First-principles data

formula; space group; theory; remark; result
hexagonal Hf₄InGaP₂; P6̄m2; r2SCAN; -; "plasma frequency 3.04 eV; rms Fermi velocity 4.61 ×10⁵ m/s; resistivity times mean free path 26.2 ×10⁻¹⁶ Ω m²; lowest plasma frequency 2.55 eV; highest plasma frequency 3.25 eV; resistivity times mean free path along best axis 23.3 ×10⁻¹⁶ Ω m²"
single-layer PtS₂ on a TaSe₂ electrode; -; r²SCAN+rVV10; -; "unrelaxed work of separation 0.315 J/m²; spacing 3.123 Å; work function of the contact 5.619 eV; change of vacuum level on adding the sheet -0.008 eV"
AlSb (100) [F4̄3m] with a NbN (100) [Fm3̄m] overlayer; -; r²SCAN+rVV10 with HSE06 band edges; this method failed a lab check: a barrier's change between two metals on one substrate; "electron barrier 1.07 eV; hole barrier 0.480 eV"
Co(0001) on Sr-ended SrHfO3(101) (orthorhombic perovskite structure); -; r²SCAN+rVV10; -; spacing 2.52 Å